Simulation summary

Ag2ZnSnS4 in I-4, Al on Zn's site by r2SCAN with HSE06 band edges → (0/+1) CTL above the VBM 1.61 eV, (0/+1) CTL below the CBM 0.03 eV
C19H13BrO3S in #2, vacancy on the Br sublattice by r2SCAN+rVV10 with HSE06 band edges → (−1/0) CTL above the VBM 2.91 eV, (−1/0) CTL below the CBM 0.61 eV
α-aluminum(III) oxide, C substituting for Al by DFT (r2SCAN) → (+2/+3) CTL above the VBM -0.33 eV, (+1/+2) CTL above the VBM 0.00 eV, (0/+1) CTL above the VBM 3.79 eV, (−1/0) CTL above the VBM 4.30 eV
CsNaTe in P4/nmm, Sr on Cs's site by hybrid DFT (HSE06) → (0/+1) CTL above the VBM 2.84 eV, (0/+1) CTL below the CBM 0.06 eV
CaTe2O5 in #14, C substituting for O, site 4e at 0.48 0.61 0.09 by hybrid DFT (HSE06) (remark: further charges may be stable) → (+2/+4) CTL above the VBM 1.84 eV, (+2/+4) CTL below the CBM 2.87 eV, (+1/+2) CTL above the VBM 2.25 eV, (+1/+2) CTL below the CBM 2.47 eV, (0/+1) CTL above the VBM 2.78 eV, (0/+1) CTL below the CBM 1.94 eV
calcium yttrium zirconium oxide (CaY2ZrO6) in #146, vacancy on the Y sublattice, site 3a at 0 0 0.72 by hybrid DFT (HSE06) → (0/+1) CTL above the VBM 1.21 eV, (0/+1) CTL below the CBM 5.02 eV
amorphous silicon-nitrogen (42.9 at.% Si and 57.1 at.% N), C substituting for N, mean over sites by hybrid DFT (HSE06) (remark: this method failed its lab check in oxides; a learned potential made the glass) → (0/+1) CTL above the VBM 1.52 eV, (0/+1) CTL below the CBM 2.69 eV, (−1/0) CTL above the VBM 1.69 eV, (−1/0) CTL below the CBM 2.51 eV, (−1/+1) CTL above the VBM 1.61 eV, (−1/+1) CTL below the CBM 2.60 eV
barium digermanate in #64, vacancy on the Ge sublattice, site 8f at 0 -0.0 0.36 by r2SCAN with HSE06 band edges → (−2/−1) CTL above the VBM 2.40 eV, (−2/−1) CTL below the CBM 1.51 eV, (−3/−2) CTL above the VBM 2.56 eV, (−3/−2) CTL below the CBM 1.35 eV, (−4/−3) CTL above the VBM 3.13 eV, (−4/−3) CTL below the CBM 0.78 eV
cubic Sc2O3 in Ia-3, Mg on Sc's site next to Mg on Sc's site by DFT (r2SCAN) (remark: the host may rearrange around Mg_Sc–Mg_Sc(+1)) → (0/+1) CTL above the VBM 0.04 eV
ordered Mg0.5Cd0.5SnAs2 in #82, Li substituting for Mg by DD-RSH-CAM → (−1/0) CTL above the VBM 0.02 eV, (−1/0) CTL below the CBM 0.93 eV
BaTa2O6 in P-31m, O vacancy by DD-RSH-CAM (remark: further charges may be stable) → (0/+2) CTL above the VBM 5.02 eV, (0/+2) CTL below the CBM 2.61 eV, (−1/0) CTL above the VBM 6.18 eV, (−1/0) CTL below the CBM 1.45 eV, (−2/−1) CTL above the VBM 6.70 eV, (−2/−1) CTL below the CBM 0.93 eV
Ca3Ge2P4 in #14, O substituting for P, site 4e at 0.0 0.56 0.75 by r2SCAN with HSE06 band edges → (−1/+1) CTL above the VBM 0.82 eV, (−1/+1) CTL below the CBM 0.56 eV
Be2Te7Cl6 in #58, Se substituting for Cl, site 8h at 0.14 0.15 0.15 by hybrid DFT (HSE06) → (0/+1) CTL above the VBM 0.41 eV, (0/+1) CTL below the CBM 1.39 eV, (−1/0) CTL above the VBM 0.47 eV, (−1/0) CTL below the CBM 1.33 eV
scandium orthoniobate in #30, O self-interstitial by hybrid DFT (HSE06) → (+2/+3) CTL above the VBM 0.27 eV, (+2/+3) CTL below the CBM 4.65 eV, (0/+2) CTL above the VBM 1.26 eV, (0/+2) CTL below the CBM 3.65 eV, (−2/0) CTL above the VBM 2.61 eV, (−2/0) CTL below the CBM 2.31 eV
tetragonal zirconium(IV) oxide, Ru substituting for Zr by DD-RSH-CAM (remark: further charges may be stable) → (+1/+4) CTL above the VBM 1.56 eV, (+1/+4) CTL below the CBM 5.10 eV, (0/+1) CTL above the VBM 3.00 eV, (0/+1) CTL below the CBM 3.66 eV, (−1/0) CTL above the VBM 3.10 eV, (−1/0) CTL below the CBM 3.56 eV
tetragonal chalcocite (dicopper sulfide), Li interstitial defect by DD-RSH-CAM → (0/+1) CTL above the VBM 1.75 eV, (0/+1) CTL below the CBM 0.02 eV
fergusonite LuNbO4 in C2/c, F on O's site, site 8f at 0.17 0.29 0.66 by r2SCAN with HSE06 band edges (remark: further charges may be stable) → (0/+1) CTL above the VBM 4.03 eV
palmierite (lead potassium sulfate), Bi substituting for Pb by DD-RSH-CAM → (0/+1) CTL above the VBM 5.27 eV, (0/+1) CTL below the CBM 2.84 eV, (−1/0) CTL above the VBM 5.79 eV, (−1/0) CTL below the CBM 2.32 eV
cubic zinc telluride, Ta substituting for Zn by hybrid DFT (HSE06) → (+1/+2) CTL above the VBM 0.23 eV, (+1/+2) CTL below the CBM 2.09 eV, (0/+1) CTL above the VBM 1.68 eV, (0/+1) CTL below the CBM 0.64 eV
ordered Cd0.75Zn0.25O in #31, vacancy on the Cd sublattice, site 2a at 0 0.16 0 by r2SCAN with HSE06 band edges (remark: further charges may be stable) → (−1/+2) CTL above the VBM 0.62 eV, (−1/+2) CTL below the CBM 0.68 eV, (−2/−1) CTL above the VBM 0.91 eV, (−2/−1) CTL below the CBM 0.39 eV
A-type Y2O3 in P-3m1, C on O's site, site 1a at 0 0 0 by DD-RSH-CAM (remark: further charges may be stable) → (+3/+4) CTL above the VBM 3.47 eV, (+3/+4) CTL below the CBM 3.54 eV, (+2/+3) CTL above the VBM 3.52 eV, (+2/+3) CTL below the CBM 3.50 eV, (+1/+2) CTL above the VBM 3.65 eV, (+1/+2) CTL below the CBM 3.37 eV
CaSi(BO3)2 in #148, Al substituting for Si by r2SCAN with HSE06 band edges → (−1/0) CTL above the VBM 1.76 eV, (−1/0) CTL below the CBM 6.09 eV
strontium calcium sulfide (SrCa5S6) in #12, La substituting for Ca, site 4g at 0 0.33 0 by r2SCAN with HSE06 band edges (remark: further charges may be stable) → (0/+1) CTL above the VBM 3.38 eV, (0/+1) CTL below the CBM 0.05 eV
cadmium monosulfide in #186, Y substituting for Cd, site 2a at 0 0 0 by DD-RSH-CAM → (0/+1) CTL above the VBM 2.74 eV, (0/+1) CTL below the CBM 0.03 eV
Au2(Se2O5)(SeO3)2 in #15, Au self-interstitial by hybrid DFT (HSE06) (remark: further charges may be stable) → (+2/+3) CTL above the VBM 0.29 eV, (+2/+3) CTL below the CBM 2.69 eV, (+1/+2) CTL above the VBM 0.66 eV, (+1/+2) CTL below the CBM 2.32 eV
stibnite diantimony trisulfide in #62, Al substituting for Sb, site 4c at 0.35 0.25 0.97 by hybrid DFT (HSE06) (remark: further charges may be stable) → (−2/0) CTL above the VBM 1.57 eV, (−2/0) CTL below the CBM 0.27 eV
Cu2ZnGeTe3S in #8, Sb substituting for Ge by hybrid DFT (HSE06) → (0/+1) CTL above the VBM 0.27 eV, (0/+1) CTL below the CBM 0.22 eV
calcium yttrium sulfide (CaY2S4) in #62, S self-interstitial by hybrid DFT (HSE06) (remark: further charges may be stable) → (−2/0) CTL above the VBM 2.20 eV, (−2/0) CTL below the CBM 0.26 eV
TlVO(SO4)2 in #19, vacancy on the O sublattice, site 4a at 0.05 0.59 0.36 by DD-RSH-CAM (remark: further charges may be stable) → (+1/+2) CTL above the VBM 1.15 eV, (+1/+2) CTL below the CBM 3.10 eV
amorphous Te–O (33.3 at.% Te and 66.7 at.% O), S substituting for O, mean over sites by DFT (r2SCAN) (remark: the same calculation in HSE06 failed its lab check; a learned potential made the glass) → (+1/+2) CTL above the VBM 1.39 eV, (0/+1) CTL above the VBM 0.48 eV, (−1/0) CTL above the VBM 2.62 eV, (0/+2) CTL above the VBM 0.93 eV
yttrium iridium oxide (Y3IrO6) in #148, vacancy on the Ir sublattice, site 3a at 0 0 0 by r2SCAN with HSE06 band edges (remark: further charges may be stable) → (−3/−2) CTL above the VBM 1.51 eV, (−3/−2) CTL below the CBM 2.34 eV
ordered Hf0.5Zr0.5O2 in #7, F substituting for O next to La substituting for Hf, an ordered alloy by PBE0 (remark: the host may rearrange around F_O–La_Hf(+2)) → (+1/+2) CTL above the VBM 0.88 eV